formula  space group  system  method  remark  result
strontium germanate  P-1  As replacing Ge (As_Ge), site 2i at 0.24 0.2 0.86  r2SCAN with HSE06 band edges  -  photoluminescence linewidth at 300 K for recombination of a valence-band hole with the defect in charge state -1 0.73 eV
layered perovskite BaIn2La2O7  -  La on the In site (La_In)  r2SCAN with HSE06 band edges  -  FWHM at 300 K of the luminescence from electron capture by a centre of charge +1 0.63 eV
Ga2SbSe4  P4/nnc  I on Se's site  r2SCAN+rVV10 with HSE06 band edges  -  photoluminescence linewidth at 300 K for recombination of a valence-band hole with the defect in charge state -3 0.25 eV
holmium aluminum borate  R32  Mg replacing Ho (Mg_Ho)  r2SCAN with HSE06 band edges  further charges may be stable  FWHM at 300 K of the luminescence from electron capture by a centre of charge 0 0.88 eV
CoO6Sr2Ta  Fm-3m  interstitial H atom (H_i)  r2SCAN with HSE06 band edges  -  photoluminescence linewidth at 300 K for recombination of a valence-band hole with the defect in charge state 0 0.60 eV
LiN3Si2  Cmc21  interstitial Si (Si_i)  r2SCAN with HSE06 band edges  -  FWHM at 300 K of the luminescence from electron capture by a centre of charge +2 0.82 eV
ordered MgBr0.5Cl1.5  R-3m  Ni replacing Mg (Ni_Mg), site 9e at 0.5 0 0  r2SCAN+rVV10 with HSE06 band edges  -  photoluminescence linewidth at 300 K for recombination of a valence-band hole with the defect in charge state -1 0.52 eV
LaO9Ta3  Pnma  N replacing O (N_O), site 8d at 0.03 0.03 0.16  r2SCAN with HSE06 band edges  -  FWHM at 300 K of the luminescence from electron capture by a centre of charge 0 0.68 eV